Computed values

Compound  Symmetry  Theory  RMS Fermi speed [×10⁶ m/s]  Logarithmic average phonon frequency ω_log [meV]  λ-weighted rms phonon frequency √⟨ω²⟩ [meV]  Electron-phonon coupling constant λ times mean square phonon energy [meV²]  Phonon energy at which the cumulative electron-phonon coupling λ(ω) reaches half its total [meV]  High-energy cut-off of the phonon spectrum [meV]
Zn₂Sr₃Ge₄  C2/m  r2SCAN meta-GGA  0.51  11  14  78  10  32
LiRh2Si2  P4/mbm  r2SCAN meta-GGA  0.66  13  23  200  14  58
perovskite NbCaO₃  -  r2SCAN meta-GGA  0.49  34  44  650  37  85
NaBi  P4/mmm  PBEsol + SOC  1.02  6.6  7.7  28  6.6  21
Au₅Ca  F4̄3m  PBEsol + SOC  0.70  5.3  7.7  24  4.3  28
WRh3  P63/mmc  r2SCAN meta-GGA  0.38  21  22  210  22  33
Pd₃La₃Ge  Imm2  r2SCAN meta-GGA  0.38  7.8  9.8  47  8.3  28
AuSb2  Pa-3  PBEsol + SOC  0.73  7.5  10  46  6.6  20